Computed values

| Compound | Symmetry | Functional | Remark | Result |
|---|---|---|---|---|
| NiMn | No. 166 | GGA-PBEsol | doubtful | unit cell volume (hexagonal axes) 61.73 Å³; number of formula units Z 3 |
| B2 TaRu | Pm-3m | GGA-PBE | - | unit cell volume 31.96 Å³; number of atoms in the cell 2 |
| CsSr2ReO6 | Pc | r²SCAN | - | cell volume V 314.8 Å³; number of formula units Z 2 |
| MnCo2Ir | P4/mmm | r²SCAN | - | unit cell volume (Z = 1) 50.88 Å³; volume per atom 12.72 Å³ |
| FeCo₆Pt₇ | No. 123 | EAM (force field) | - | volume of the unit cell 180.2 Å³; number of atoms in the cell 14; volume per atom 12.87 Å³ |
| Sc₂Cu₃In₂ | No. 166 | r²SCAN | - | unit cell volume (hexagonal axes) 384.1 Å³; number of atoms in the cell 21 |
| MnAl₂ | No. 123 | r²SCAN | - | cell volume V 45.84 Å³; number of atoms in the cell 3; volume per atom 15.28 Å³ |
| ordered Bi₄Te₀.₅Se₂.₅ | No. 10 | GFN1-xTB (tight binding) | - | unit cell volume (14 atoms) 393.0 Å³ |